Simulation summary

Ca3Sr2As4 (space group No. 14) / r2SCAN+rVV10 / Sr phonon band center: 110 cm-1 / Ca phonon band center: 172 cm-1 / As phonon band center: 132 cm-1